According to r2SCAN, YCo3Ni2 [P6/mmm] has an E_above_hull of 49 meV per atom, a cohesive energy of 4.75 eV atom⁻¹, a DOS at E<sub>F</sub> of 0.90 per eV per atom, a Sommerfeld constant without mass enhancement of 12.78 mJ/(mol K²) and a calculated density of 7.78 g/cm3.
According to r2SCAN, Ga<sub>2</sub>Pt<sub>7</sub>Sr<sub>3</sub> [#166] has an E_above_hull of 3 meV per atom, a cohesive energy of 5.18 eV atom⁻¹, a DOS at E<sub>F</sub> of 0.36 per eV per atom, a Sommerfeld constant without mass enhancement of 10.1 mJ/(mol K²), a calculated density of 12.71 g/cm3 and a formation enthalpy with spin-orbit coupling of -0.909 eV atom⁻¹.
At the r2SCAN level, Pt<sub>4</sub>MgY [#216] shows an E_above_hull of 39 meV per atom, a cohesive energy of 5.73 eV atom⁻¹, a DOS at E<sub>F</sub> of 0.36 per eV per atom, a Sommerfeld constant without mass enhancement of 5.10 mJ/(mol K²), a calculated density of 13.83 g/cm3 and a formation enthalpy with spin-orbit coupling of -0.953 eV atom⁻¹.
According to r2SCAN, Co<sub>2</sub>ZrY<sub>2</sub> [#127] has an E_above_hull of 155 meV per atom, a cohesive energy of 4.70 eV atom⁻¹, a DOS at E<sub>F</sub> of 0.94 per eV per atom, a Sommerfeld constant without mass enhancement of 11.10 mJ/(mol K²) and a calculated density of 6.24 g/cm3.
According to r2SCAN, Sr<sub>2</sub>Ba<sub>3</sub> [#166] has an E_above_hull of 13 meV per atom, a cohesive energy of 1.94 eV atom⁻¹, a DOS at E<sub>F</sub> of 1.13 per eV per atom, a Sommerfeld constant without mass enhancement of 13.25 mJ/(mol K²) and a calculated density of 3.03 g/cm3.
At the r2SCAN level, Ir<sub>9</sub>Ta<sub>2</sub>Sc [#123] shows an E_above_hull of 0.0 meV per atom, a cohesive energy of 7.75 eV atom⁻¹, a DOS at E<sub>F</sub> of 0.52 per eV per atom, a Sommerfeld constant without mass enhancement of 14.6 mJ/(mol K²), a calculated density of 19.86 g/cm3 and a formation enthalpy with spin-orbit coupling of -0.734 eV atom⁻¹.
At the r2SCAN level, In<sub>2</sub>MgGe [#123] shows an E_above_hull of 179 meV per atom, a cohesive energy of 2.55 eV atom⁻¹, a DOS at E<sub>F</sub> of 0.42 per eV per atom, a Sommerfeld constant without mass enhancement of 4.00 mJ/(mol K²) and a calculated density of 6.08 g/cm3.
According to r2SCAN, MgLa<sub>4</sub> [#139] has an E_above_hull of 0.0 meV per atom, a cohesive energy of 3.55 eV atom⁻¹, a DOS at E<sub>F</sub> of 0.90 per eV per atom, a Sommerfeld constant without mass enhancement of 10.60 mJ/(mol K²) and a calculated density of 5.38 g/cm3.